AuPdSn₂ (P3̄m1) by DFT-PBE → unit cell volume 88.08 Å³, number of formula units Z 1
ScLaBiAlO6 (R3) by SevenNet-l3i5 (machine-learned potential) → unit cell volume (hexagonal axes, 30 atoms) 375.2 Å³
LaAg₂CdIn (P4/mmm) by vdW-DF3-opt1 → unit cell volume 238.9 Å³, number of atoms in the cell 10
CsBeBr₃ (Cmc2₁) by LAK (remark: doubtful: it relaxed to a cell whose proportions differ from the given one's by over 8%) → unit cell volume (20 atoms) 655.9 Å³
YWN3 (R3c) by DFT-r2SCAN → unit cell volume (hexagonal axes, Z = 6) 366.9 Å³
Ca₃WN₃ (P6₃/m) by DFT-r2SCAN → unit cell volume (Z = 2) 251.7 Å³
Pb₂OSe (C2/c) by DFT-r2SCAN → unit cell volume (16 atoms) 396.5 Å³
Sc₅PdAg₄ (P4/mmm) by DFT-r2SCAN → unit cell volume 195.0 Å³, number of atoms in the cell 10
Zr6Co2N (P21/c) by DFT-r2SCAN → unit cell volume (18 atoms) 325.1 Å³
YCu₂Ga₂ (I4/mmm) by N12 → unit cell volume (10 atoms) 166.0 Å³
Y₄InGaN₂ (P6̄m2) by DFT-PBEsol → unit cell volume 159.5 Å³, number of formula units Z 1
TiCoNiAl₃ (I4/mmm) by DFT-r2SCAN → unit cell volume (Z = 4) 315.3 Å³
CaCoPH (P4/nmm) by DFT-r2SCAN → unit cell volume 111.4 Å³, number of atoms in the cell 8
LiAuO (I4/mmm) by MACE-MPA-0+D3(BJ) (machine-learned potential) → unit cell volume (24 atoms) 315.1 Å³
NaHClBr (Cm) by DFT-r2SCAN → unit cell volume 204.5 Å³, number of atoms in the cell 8
ScPt₅As (P4/mmm) by MACE-MPA-0 (machine-learned potential) → unit cell volume 115.5 Å³, number of formula units Z 1, volume per atom 16.50 Å³
HgNi₃O₄ (Pmmm) by r2SCAN+U → unit cell volume (Z = 1) 84.64 Å³, volume per atom 10.58 Å³
Ba₂ZnV₂O₈ (P2₁/c) by DFT-r2SCAN → unit cell volume 790.9 Å³, number of atoms in the cell 52
shcherbinaite (vanadium pentoxide) by SevenNet-0+D3(BJ) (machine-learned potential) → unit cell volume (Z = 2) 184.5 Å³, volume per atom 13.18 Å³
Cs₂AuI (R3̄m) by SevenNet-0 (machine-learned potential) → unit cell volume (hexagonal axes, 12 atoms) 667.9 Å³, volume per atom 55.66 Å³
CoFeN₂ (P4̄m2) by PET-OMat-S (machine-learned potential) → unit cell volume (Z = 1) 38.04 Å³, volume per atom 9.510 Å³
Ca₂MgCd (P4/mmm) by DFT-r2SCAN → unit cell volume 117.4 Å³, number of formula units Z 1
YbPdPt4 (Cmmm) by DFT-r2SCAN → unit cell volume 214.3 Å³, number of atoms in the cell 12
ReCr₅ (Cmmm) by DFT-r2SCAN → unit cell volume (Z = 2) 142.7 Å³